Calculated properties

compound  symmetry  case  theory  remark  strain energy per atom [meV atom⁻¹]
NiAuSn8  #21  (001) biaxial strain, ε = -1%  r²SCAN  doubtful  2.202